At the DFT (r2SCAN) level, Rh2TaGa (I4/mmm) shows a mean interband ε″ (800–2500 nm) of 27.

At the DFT (r2SCAN) level, HfZr5In4 (P4/mmm) shows a mean interband ε″ (800–2500 nm) of 27.

According to DFT (r2SCAN), Cu5 Pd6 Ta1 (Cmmm, No. 65) has a mean interband ε″ (800–2500 nm) of 38.

At the DFT (r2SCAN) level, In2 Mo15 Se19 (R-3c, No. 167) shows a mean interband ε″ (800–2500 nm) of 8.5.

At the DFT (r2SCAN) level, Cu1 Nb1 Pt2 (I4/mmm, No. 139) shows a mean interband ε″ (800–2500 nm) of 34.

According to DFT (r2SCAN), Cu1 Ga5 Ir6 (Cmmm, No. 65) has a mean interband ε″ (800–2500 nm) of 20.

According to DFT (r2SCAN), As1 Hf1 Sb1 Zr1 (P63mc, No. 186) has a mean interband ε″ (800–2500 nm) of 34.

At the DFT (r2SCAN) level, Au1 N1 Ti2 V1 (P4/mmm, No. 123) shows a mean interband ε″ (800–2500 nm) of 25.

According to DFT (r2SCAN), P2 Ru2 Yb1 (I4/mmm, No. 139) has a mean interband ε″ (800–2500 nm) of 29.

According to r²SCAN+rVV10, Bi2 Ce4 Fe1 (I4/mmm, No. 139) has a mean interband ε″ (800–2500 nm) of 18.

At the DFT (r2SCAN) level, BaAg2Au4 (I4/mmm) shows a mean interband ε″ (800–2500 nm) of 19.

At the DFT (r2SCAN) level, Ag1 Pd4 Sn1 (C2/m, No. 12) shows a mean interband ε″ (800–2500 nm) of 29.

At the DFT (r2SCAN) level, Cu1 La1 Pt1 (P-6m2, No. 187) shows a mean interband ε″ (800–2500 nm) of 31.

At the DFT (r2SCAN) level, B2 Os1 W2 (Pnnm, No. 58) shows a mean interband ε″ (800–2500 nm) of 59.

According to DFT (r2SCAN), B1 Ni2 (I4/mcm, No. 140) has a mean interband ε″ (800–2500 nm) of 27.

According to DFT (r2SCAN), cubic LuH2 has a mean interband ε″ (800–2500 nm) of 0.00.